Simulation summary

Calculations on the H interstitial in wurtz-stannite Li₂CdSnS₄ with r2SCAN with HSE06 band edges yield a number of unpaired electrons per defect of charge +1 of 0.00, a number of unpaired electrons per defect of charge 0 of 1 and a number of unpaired electrons per defect of charge -1 of 0.00.
With r2SCAN with HSE06 band edges, we obtain for a Mn-on-Zn substitution in IGZO (ZnInGaO₄) (R3m) a number of unpaired electrons per defect of charge +3 of 2, a number of unpaired electrons per defect of charge +2 of 3, a number of unpaired electrons per defect of charge +1 of 4 and a number of unpaired electrons per defect of charge 0 of 5.
With r2SCAN+rVV10 with HSE06 band edges, we obtain for P vacancy in MgHgSn2P4 (I-4) (remark: further charges may be stable) a number of unpaired electrons per defect of charge +1 of 0.00, a number of unpaired electrons per defect of charge 0 of 1 and a number of unpaired electrons per defect of charge -1 of 0.00.
With r2SCAN with HSE06 band edges, we obtain for an Al-on-Mg substitution in Mg₂SnGeP₄ (I4̄) (2a position with (x, y, z) = (0, 0, 0)) (remark: further charges may be stable) a number of unpaired electrons per defect of charge +1 of 0.00 and a number of unpaired electrons per defect of charge 0 of 1.
With r2SCAN with HSE06 band edges, we obtain for a Si vacancy in La₂Ti₂SiO₉ (C2/m) a number of unpaired electrons per defect of charge +3 of 1, a number of unpaired electrons per defect of charge +2 of 0.00, a number of unpaired electrons per defect of charge +1 of 1, a number of unpaired electrons per defect of charge 0 of 2 and a number of unpaired electrons per defect of charge -1 of 1.
With r2SCAN with HSE06 band edges, we obtain for a N-on-S substitution in Cd₄BeS₅ (I4̄) (Wyckoff position 8g (0.08, 0.82, 0.79)) (remark: further charges may be stable) a number of unpaired electrons per defect of charge +2 of 1, a number of unpaired electrons per defect of charge +1 of 0.00 and a number of unpaired electrons per defect of charge -1 of 0.00.
Calculations on a Cl-on-Se substitution in Si₂Se (Cmcm) with r2SCAN+rVV10 with HSE06 band edges yield a number of unpaired electrons per defect of charge +1 of 0.00 and a number of unpaired electrons per defect of charge 0 of 1.
With r2SCAN with HSE06 band edges, we obtain for an As-on-Te substitution in β-tellurium(VI) oxide a number of unpaired electrons per defect of charge +2 of 1, a number of unpaired electrons per defect of charge +1 of 0.00, a number of unpaired electrons per defect of charge 0 of 1 and a number of unpaired electrons per defect of charge -1 of 0.00.
With r2SCAN with HSE06 band edges, we obtain for a Li-on-Mg substitution in trimagnesium diborate (Mg₃(BO₃)₂) (Pnnm) (2a position with (x, y, z) = (0, 0, 0)) (remark: further charges may be stable) a number of unpaired electrons per defect of charge 0 of 1 and a number of unpaired electrons per defect of charge -1 of 0.00.
Calculations on interstitial Al in Al2O3 (Pbcn) with r2SCAN with HSE06 band edges (remark: further charges may be stable) yield a number of unpaired electrons per defect of charge +3 of 0.00, a number of unpaired electrons per defect of charge +2 of 1 and a number of unpaired electrons per defect of charge +1 of 0.00.
With r2SCAN with HSE06 band edges, we obtain for the S self-interstitial in Sr₂ZnS₃ (Pnma) a number of unpaired electrons per defect of charge +2 of 0.00, a number of unpaired electrons per defect of charge +1 of 1, a number of unpaired electrons per defect of charge 0 of 0.00 and a number of unpaired electrons per defect of charge -2 of 0.00.
Calculations on an O vacancy in Ba₄PtTi₂O₁₀ (Cmce) (Wyckoff position 8f (0, 0.23, 0.35)) with r2SCAN with HSE06 band edges (remark: further charges may be stable) yield a number of unpaired electrons per defect of charge +2 of 0.00, a number of unpaired electrons per defect of charge +1 of 1 and a number of unpaired electrons per defect of charge 0 of 0.00.
Calculations on the Te self-interstitial in Be₅Te₃Se₂ (I4̄m2) with r2SCAN with HSE06 band edges (remark: further charges may be stable) yield a number of unpaired electrons per defect of charge +2 of 0.00, a number of unpaired electrons per defect of charge 0 of 0.00 and a number of unpaired electrons per defect of charge -1 of 1.
With r2SCAN with HSE06 band edges, we obtain for a Sr vacancy in orthorhombic strontium hafnium oxide (Pnma) a number of unpaired electrons per defect of charge +2 of 0.00, a number of unpaired electrons per defect of charge +1 of 1, a number of unpaired electrons per defect of charge 0 of 0.00, a number of unpaired electrons per defect of charge -1 of 1 and a number of unpaired electrons per defect of charge -2 of 0.00.
With r2SCAN with HSE06 band edges, we obtain for N on O's site in La2MgPtO6 (P21/c) (site 4e at 0.26 0.71 0.04) a number of unpaired electrons per defect of charge +1 of 2, a number of unpaired electrons per defect of charge 0 of 1 and a number of unpaired electrons per defect of charge -1 of 0.00.
With r2SCAN with HSE06 band edges, we obtain for a F-on-O substitution in caesium nitrite (CsNO₂) (P3₁21) (remark: further charges may be stable) a number of unpaired electrons per defect of charge +1 of 0.00 and a number of unpaired electrons per defect of charge 0 of 1.
With r2SCAN with HSE06 band edges, we obtain for Mn on Mg's site in bridgmanite (MgSiO3) (Pnma) a number of unpaired electrons per defect of charge +3 of 2, a number of unpaired electrons per defect of charge +2 of 3, a number of unpaired electrons per defect of charge +1 of 4 and a number of unpaired electrons per defect of charge 0 of 5.
With r2SCAN with HSE06 band edges, we obtain for interstitial In in YIn3S6 (P21/m) (remark: further charges may be stable) a number of unpaired electrons per defect of charge +3 of 0.00, a number of unpaired electrons per defect of charge +2 of 1 and a number of unpaired electrons per defect of charge +1 of 0.00.
Calculations on Te vacancy in Al2TeSe2 (I41md) with r2SCAN+rVV10 with HSE06 band edges (remark: further charges may be stable) yield a number of unpaired electrons per defect of charge +2 of 0.00, a number of unpaired electrons per defect of charge 0 of 0.00, a number of unpaired electrons per defect of charge -1 of 1 and a number of unpaired electrons per defect of charge -2 of 0.00.
With r2SCAN+rVV10 with HSE06 band edges, we obtain for a Ca-on-Y substitution in YMgAlSe₄ (Imma) (remark: further charges may be stable) a number of unpaired electrons per defect of charge 0 of 1 and a number of unpaired electrons per defect of charge -1 of 0.00.
Calculations on Mg on La's site in Ca2LaNbO6 (Pc) with r2SCAN with HSE06 band edges yield a number of unpaired electrons per defect of charge +1 of 0.00, a number of unpaired electrons per defect of charge 0 of 1 and a number of unpaired electrons per defect of charge -1 of 0.00.
Calculations on a Sn vacancy in Ba₃Sn₂P₄ (P2₁/c) (atomic position 4e: 0.35, 0.62, 0.41) with r2SCAN+rVV10 with HSE06 band edges (remark: further charges may be stable) yield a number of unpaired electrons per defect of charge +2 of 0.00, a number of unpaired electrons per defect of charge 0 of 0.00, a number of unpaired electrons per defect of charge -2 of 0.00, a number of unpaired electrons per defect of charge -3 of 1 and a number of unpaired electrons per defect of charge -4 of 0.00.
Calculations on a Mg-on-Na substitution in NaRhZrO₄ (Imma) with r2SCAN with HSE06 band edges yield a number of unpaired electrons per defect of charge +1 of 0.00, a number of unpaired electrons per defect of charge 0 of 1 and a number of unpaired electrons per defect of charge -1 of 0.00.
With r2SCAN with HSE06 band edges, we obtain for a N-on-O substitution in SrZn₂(AsO₄)₂ (P2₁/c) (atomic position 4e: 0.28, 0.63, 0.0) a number of unpaired electrons per defect of charge +1 of 2, a number of unpaired electrons per defect of charge 0 of 1 and a number of unpaired electrons per defect of charge -1 of 0.00.
Calculations on a Ni-on-Ag substitution in BaAgSF (P4/nmm) with r2SCAN with HSE06 band edges (remark: further charges may be stable) yield a number of unpaired electrons per defect of charge +2 of 3, a number of unpaired electrons per defect of charge +1 of 2, a number of unpaired electrons per defect of charge 0 of 1 and a number of unpaired electrons per defect of charge -1 of 0.00.
Calculations on the H interstitial in CaIn₂F₈ (C2/m) with r2SCAN with HSE06 band edges yield a number of unpaired electrons per defect of charge +1 of 0.00, a number of unpaired electrons per defect of charge 0 of 1 and a number of unpaired electrons per defect of charge -1 of 0.00.
Calculations on a Ti vacancy in Sr₆TiO₈ (Fm3̄m) with r2SCAN with HSE06 band edges yield a number of unpaired electrons per defect of charge +1 of 1, a number of unpaired electrons per defect of charge 0 of 0.00, a number of unpaired electrons per defect of charge -2 of 2, a number of unpaired electrons per defect of charge -3 of 1 and a number of unpaired electrons per defect of charge -4 of 0.00.
With r2SCAN+rVV10 with HSE06 band edges, we obtain for a N-on-Te substitution in BaMgTe₂ (Pnma) (on the 4c site with fractional coordinates (0.13, 0.25, 0.75)) a number of unpaired electrons per defect of charge +1 of 0.00, a number of unpaired electrons per defect of charge 0 of 1 and a number of unpaired electrons per defect of charge -1 of 0.00.
With r2SCAN with HSE06 band edges, we obtain for a La-on-Ba substitution in Ba₂TiSnO₆ (Fm3̄m) (remark: further charges may be stable) a number of unpaired electrons per defect of charge +1 of 0.00 and a number of unpaired electrons per defect of charge 0 of 1.
Calculations on the Ti self-interstitial in hafnium titanate (HfTiO₄) (I4₁/a) with r2SCAN with HSE06 band edges (remark: further charges may be stable) yield a number of unpaired electrons per defect of charge +4 of 0.00, a number of unpaired electrons per defect of charge +3 of 1, a number of unpaired electrons per defect of charge +2 of 2 and a number of unpaired electrons per defect of charge +1 of 1.
With r2SCAN with HSE06 band edges, we obtain for a Se-on-O antisite in lanthanum oxyselenide (La₂O₂Se) (P3̄m1) a number of unpaired electrons per defect of charge +1 of 1, a number of unpaired electrons per defect of charge 0 of 0.00 and a number of unpaired electrons per defect of charge -1 of 1.
Calculations on a N-on-S substitution in lanthanum copper oxysulfide (LaCuOS) (P4/nmm) with r2SCAN with HSE06 band edges (remark: further charges may be stable) yield a number of unpaired electrons per defect of charge 0 of 1 and a number of unpaired electrons per defect of charge -1 of 0.00.